DFT results

## orthorhombic GaAl₃AsSb₃ in Amm2
N12 results
volume of the unit cell (16 atoms): 433.2 Å³

## monoclinic Mg₂Hg₂TeSe₃ in Pm
PBEsol results
volume of the unit cell: 232.8 Å³
number of formula units Z: 1

## tetragonal ZrV₂Ga₄ in I4/mmm
SevenNet-l3i5 (machine-learned potential) results
unit-cell volume (Z = 2): 219.2 Å³

## orthorhombic YAgS₂ in Pmm2
PBEsol results
unit cell volume (4 atoms): 80.40 Å³
volume per atom: 20.10 Å³